## LiCa2Al in Fm-3m, cubic
DFT (r2SCAN) results
absorptive part of the interband relative permittivity at 3 eV: 7.7
absorptive part of the interband relative permittivity at 5 eV: 2.3

## Ca2RuRhSi2 in P-4m2, tetragonal
DFT (r2SCAN) results
absorptive part of the interband relative permittivity at 3 eV: 8.5
absorptive part of the interband relative permittivity at 5 eV: 6.5

## Sc8CoGa3 in P6_3mc, hexagonal
DFT (r2SCAN) results
absorptive part of the interband relative permittivity at 0.5 eV: 51
absorptive part of the interband relative permittivity at 0.75 eV: 33
absorptive part of the interband relative permittivity at 1 eV: 33
absorptive part of the interband relative permittivity at 1.25 eV: 35
absorptive part of the interband relative permittivity at 1.5 eV: 31
absorptive part of the interband relative permittivity at 2 eV: 21

## Zr6Sb2As in Amm2
DFT (r2SCAN) results
absorptive part of the interband relative permittivity at 0.5 eV: 39
absorptive part of the interband relative permittivity at 0.75 eV: 37
absorptive part of the interband relative permittivity at 1 eV: 31
absorptive part of the interband relative permittivity at 1.25 eV: 36
absorptive part of the interband relative permittivity at 1.5 eV: 36
absorptive part of the interband relative permittivity at 2 eV: 24

## Sr2Pd3AuGe4 in P-4m2, tetragonal
DFT (r2SCAN) results
absorptive part of the interband relative permittivity at 0.5 eV: 60
absorptive part of the interband relative permittivity at 0.75 eV: 49
absorptive part of the interband relative permittivity at 1 eV: 36
absorptive part of the interband relative permittivity at 1.25 eV: 25
absorptive part of the interband relative permittivity at 1.5 eV: 17
absorptive part of the interband relative permittivity at 2 eV: 9.8

## Ca2Pt7AlP3 in I-4m2, tetragonal
DFT (r2SCAN) results
absorptive part of the interband relative permittivity at 0.5 eV: 34
absorptive part of the interband relative permittivity at 0.75 eV: 26
absorptive part of the interband relative permittivity at 1 eV: 35
absorptive part of the interband relative permittivity at 1.25 eV: 34
absorptive part of the interband relative permittivity at 1.5 eV: 34
absorptive part of the interband relative permittivity at 2 eV: 22

## SrIn2Ga in P4/nmm
DFT (r2SCAN) results
absorptive part of the interband relative permittivity at 3 eV: 15
absorptive part of the interband relative permittivity at 5 eV: 3.8

## SrP3 in C2/m, monoclinic
DFT (r2SCAN) results
absorptive part of the interband relative permittivity at 3 eV: 9.2
absorptive part of the interband relative permittivity at 5 eV: 12

## NbCo4Ni in F-43m, cubic
DFT (r2SCAN) results
absorptive part of the interband relative permittivity at 0.5 eV: 68
absorptive part of the interband relative permittivity at 0.75 eV: 75
absorptive part of the interband relative permittivity at 1 eV: 60
absorptive part of the interband relative permittivity at 1.25 eV: 50
absorptive part of the interband relative permittivity at 1.5 eV: 35
absorptive part of the interband relative permittivity at 2 eV: 30

## Y5Te5S2 in C2/m, monoclinic
r2SCAN+rVV10 results
absorptive part of the interband relative permittivity at 3 eV: 6.5
absorptive part of the interband relative permittivity at 5 eV: 9.7

## BaSrMg6 in Amm2
DFT (r2SCAN) results
absorptive part of the interband relative permittivity at 0.5 eV: 93
absorptive part of the interband relative permittivity at 0.75 eV: 51
absorptive part of the interband relative permittivity at 1 eV: 37
absorptive part of the interband relative permittivity at 1.25 eV: 26
absorptive part of the interband relative permittivity at 1.5 eV: 17
absorptive part of the interband relative permittivity at 2 eV: 6.8

## Dy4Ni2InGe4 in C2/m
DFT (r2SCAN) results
absorptive part of the interband relative permittivity at 0.5 eV: 33
absorptive part of the interband relative permittivity at 0.75 eV: 24
absorptive part of the interband relative permittivity at 1 eV: 26
absorptive part of the interband relative permittivity at 1.25 eV: 25
absorptive part of the interband relative permittivity at 1.5 eV: 22
absorptive part of the interband relative permittivity at 2 eV: 21

## Sc6Ru5Ir in Immm, orthorhombic
DFT (r2SCAN) results
absorptive part of the interband relative permittivity at 3 eV: 12
absorptive part of the interband relative permittivity at 5 eV: 13

## YMgPt2Al2 in P-3m1, trigonal
DFT (r2SCAN) results
absorptive part of the interband relative permittivity at 0.5 eV: 78
absorptive part of the interband relative permittivity at 0.75 eV: 48
absorptive part of the interband relative permittivity at 1 eV: 28
absorptive part of the interband relative permittivity at 1.25 eV: 13
absorptive part of the interband relative permittivity at 1.5 eV: 11
absorptive part of the interband relative permittivity at 2 eV: 10

## LaNiIn3 in I4mm, tetragonal
DFT (r2SCAN) results
absorptive part of the interband relative permittivity at 3 eV: 15
absorptive part of the interband relative permittivity at 5 eV: 7.8

## LaNi3Ir2 in Cmmm, orthorhombic
DFT (r2SCAN) results
absorptive part of the interband relative permittivity at 3 eV: 14
absorptive part of the interband relative permittivity at 5 eV: 7.2